At the r2SCAN with HSE06's shift level, a-B65H35 (ρ = 1.476 g/cm³) (remark: a learned potential made the glass; this method failed a lab check: refractive index) shows a n at 633 nm of 2.463.